Cu1 Sr1 Zn2 (R-3m, No. 166) / r2SCAN / volume-normalized absorption cross section of a small nanosphere in water (400–700 nm): 42 μm²/μm³ / volume-normalized absorption cross section of a small nanosphere in water (700–1350 nm): 4.9 μm²/μm³
As1 C1 Mn1 V1 (P-3m1, No. 164) / r2SCAN / V 3d partial density of states at the Fermi level per eV per V atom: 0.64 / Mn 3d partial density of states at the Fermi level per eV per Mn atom: 0.43 / C 2p partial density of states at the Fermi level per eV per C atom: 0.081 / As 4s partial density of states at the Fermi level per eV per As atom: 0.022 / As 4p partial density of states at the Fermi level per eV per As atom: 0.16